Computed values

With DFT (PBEsol), we obtain for KAuCl2 (C2/m) a static dielectric constant of 4. Calculations on ordered Ta3Al0.5Ga0.5 (Amm2) with BEEF-vdW (remark: doubtful: it includes the strain energy of another functional's geometry) yield a ΔEf of -0.1 eV atom⁻¹. Calculations on MgAg6Al2 (Immm) with r2SCAN meta-GGA yield a volume of 17 Å³/atom. Calculations on LaCoC2 (P4_1) with r2SCAN meta-GGA yield a lanthanum 5d density of states at the Fermi energy per eV per lanthanum atom of 0.055, a lanthanum 4f density of states at the Fermi energy per eV per lanthanum atom of 0.010, a cobalt 3d density of states at the Fermi energy per eV per cobalt atom of 0.14 and a carbon 2p density of states at the Fermi energy per eV per carbon atom of 0.022. With r2SCAN meta-GGA, we obtain for MnRh3H4 (Pm-3m) a volume of 8 Å³/atom. Calculations on C17H16O3 (Pc) with r2SCAN+rVV10 yield an average Bader volume of C of 9.8 Å^3, an average Bader volume of H of 6.6 Å^3 and an average Bader volume of O of 13.8 Å^3. With r2SCAN+rVV10, we obtain for Tl2SeBr2Cl4 (I4/m) a B/G of 2.42, a longitudinal wave speed cL of 2.57 km/s, a transverse elastic wave velocity vt of 1.33 km/s, a Debye sound velocity vD of 1.49 km/s, a Debye temp. of 147 K and a κ_min of 0.32 W/(m K). Calculations on a substitutionally disordered alloy of Zn2V1.5P0.5O7 (C2/m) with r2SCAN meta-GGA yield an average vanadium–oxygen nearest-neighbour (NN) separation of 1.72 angstrom and an average phosphorus–oxygen nearest-neighbour (NN) separation of 1.54 angstrom. Calculations on the point defect Zr(Li) in trigonal lithium niobate with DD-RSH-CAM yield a (+2/+3) CTL above the VBM of 4.69 eV and a (+2/+3) CTL below the CBM of 1.51 eV. With r2SCAN meta-GGA, we obtain for scheelite-type calcium molybdate (+0.5% (110) biaxial strain) a lowest optical phonon frequency at Γ (imaginary shown as negative) of 112.4 1/cm. Calculations on Y2MnC4 (P-1) with r2SCAN meta-GGA yield a single-crystal elastic constant C24 of -10.8 GPa, a single-crystal elastic constant C25 of 2.8 GPa, a single-crystal elastic constant C26 of -3.9 GPa, a single-crystal elastic constant C34 of -24.5 GPa, a single-crystal elastic constant C35 of -0.1 GPa and a single-crystal elastic constant C36 of -7.1 GPa. Calculations on an AlP(110) (F-43m)/ZnTe(110) (F-43m) junction with r2SCAN+rVV10 with HSE06 band edges yield a VBO (film − the substrate) of -0.600 eV and a CBO (film − the substrate) of -0.368 eV. Calculations on Nb2Ir3Pt3 (Fmmm) with r2SCAN meta-GGA yield a ΔEf of -0.6 eV atom⁻¹. With r2SCAN meta-GGA, we obtain for MgPt2In2 (Pmmn) a single-crystal elastic constant C11 of 173 GPa, a single-crystal elastic constant C12 of 72.9 GPa, a single-crystal elastic constant C13 of 113 GPa, a single-crystal elastic constant C22 of 153 GPa, a single-crystal elastic constant C23 of 90.1 GPa and a single-crystal elastic constant C33 of 152 GPa. Calculations on the interface of AlAs1−xSbx (x = 0.5) with InxAl1−xAs (x = 0.4375) on InP(001) with HSE06+SOC yield a CBO (second layer − the first layer) of -0.316 eV, a VBO (first layer − the second layer) of 0.277 eV, a theoretical Eg(first layer) of 1.566 eV and a theoretical Eg(second layer) of 1.528 eV. Calculations on YB12 (Fm-3m) (at 300 K) with r2SCAN meta-GGA yield a wavenumber below which vibrational modes carry 50% of the heat current of 143 1/cm and a wavenumber below which vibrational modes carry 90% of the heat current of 462 1/cm. Calculations on Hg2Be3SSe4 (R3m) with r2SCAN meta-GGA yield a volume of 21 Å³/atom. With r2SCAN meta-GGA, we obtain for ScCo3Si2 (C2/m) a ΔEf of -0.5 eV atom⁻¹. With r2SCAN meta-GGA, we obtain for MnPd5Cu2 (I4/mmm) an electric field gradient (EFG) Vzz at manganese nuclei of -1.03 ×10²¹ V/m², a quadrupole asymmetry parameter for manganese of 0.00, a Mn quadrupolar coupling magnitude of 8.23 MHz, a highest pure quadrupole resonance frequency of manganese of 2.47 MHz, an electric field gradient (EFG) Vzz at copper nuclei of 1.96 ×10²¹ V/m² and a quadrupole asymmetry parameter for copper of 0.63. Calculations on SrLaIn4 (F-43m) with r2SCAN meta-GGA yield a reflectivity at 450 nm of 61 %, a reflectivity at 550 nm of 54 %, a reflectivity at 633 nm of 57 % and a reflectivity at 650 nm of 59 %. Calculations on Ca2PO3N (Pnma) with r2SCAN meta-GGA yield a crystallographic density Dx of 3.33 g/cm^3, an energy above the lowest-energy combination of other phases of -13 meV per atom and a cohesive energy of the solid of 5.63 eV atom⁻¹. Calculations on K2LaPuO6 (Fm-3m) with HSE06 hybrid DFT yield a theoretical band gap of 3.3 eV. Calculations on Mg4NiPt3 (I4/mmm) with r2SCAN meta-GGA yield an average Bader volume of Mg of 5.1 Å^3, an average Bader volume of Ni of 18.7 Å^3 and an average Bader volume of Pt of 27.1 Å^3. With r2SCAN+rVV10 with HSE06 band edges, we obtain for the Rh(001)/LiNbO3(11−20) interface an electron injection barrier of 1.32 eV.